| Crystal | Symmetry | Theory | Remark | Result |
|---|---|---|---|---|
| (10-12) trigonal Zr3CN2 surface | P-3m1 | the study of adsorption in HSE06+D4 (starting from r²SCAN's structures) | - | energy change on hydrogen adsorption using the HSE06 hybrid functional with Grimme's D4 dispersion -0.15 eV; energy change on chlorine adsorption using the HSE06 hybrid functional with Grimme's D4 dispersion -2.36 eV; HSE06+D4 adsorption energy difference (H minus Cl) 2.21 eV |
| (001) orthorhombic Ca4Au3Ga surface | Pmm2 | the study of adsorption in HSE06+D4 (starting from r²SCAN's structures) | on one of two sides that nearly tie | energy change on hydrogen adsorption using the HSE06 hybrid functional with Grimme's D4 dispersion -0.33 eV; E_ads(H) − E_ads(CO) (HSE06+D4) 0.58 eV |